- ZrAuIn (F-43m, No. 216): r2SCAN largest coupling of a shear thickness vibration 0.5 %, largest transverse coefficient e31,f of a clamped film 0.26 C/m², largest harvesting figure e31,f²/ε 0.3 GPa